r²SCAN gives Li₂CdGeSe₂Te₂ [C2] a volume of the unit cell (Z = 2) of 442.3 Å³ and a volume per atom of 27.64 Å³. r2SCAN+rVV10 predicts that HgSiSe₃ [P1̄] has a volume of the unit cell (10 atoms) of 268.4 Å³ and a volume per atom of 26.84 Å³. HSE06+D3 predicts that Mg4ZnSe5 [R3m] has a volume of the unit cell (hexagonal axes) of 738.0 Å³ and a number of formula units Z of 3. optPBE-vdW predicts that Ru2Al3 [P-3m1] has a volume of the unit cell (5 atoms) of 78.62 Å³.